Calculated properties

DFT-r2SCAN predicts that Hf₅MnFe₄ in P4/mmm, no. 123 has a Hf 5d PDOS per atom integrated over occupied states of 3.2, a band center ε_5d − EF of occupied Hf states of -2.28 eV, a Mn 3d PDOS per atom integrated over occupied states of 5.7, a band center ε_3d − EF of occupied Mn states of -2.29 eV, a Fe 3d PDOS per atom integrated over occupied states of 6.9 and a band center ε_3d − EF of occupied Fe states of -1.58 eV.
DFT-r2SCAN predicts that AgZn₃ in Pmm2, no. 25 has an Ag 4d PDOS per atom integrated over occupied states of 9.9, a band center ε_4d − EF of occupied Ag states of -5.54 eV, a Zn 3d PDOS per atom integrated over occupied states of 10 and a band center ε_3d − EF of occupied Zn states of -7.87 eV.